Formula  Symmetry  Method  Result
calcium iron fluoride (CaFeF5)  C2/c  r2SCAN+U  elastic constant (C44) 36.1 GPa; elastic constant (C55) 59.7 GPa; elastic constant (C66) 17.9 GPa; elastic constant (C15) 57.8 GPa; elastic constant (C25) -19.2 GPa; elastic constant (C35) -22.6 GPa
sodium cerium magnesium telluride (Na2CeMgTe4)  P2/m  HSE  calculated least direct gap 1.31 eV; calculated band gap with spin-orbit coupling 0.98 eV; calculated least direct gap with spin-orbit coupling 1.15 eV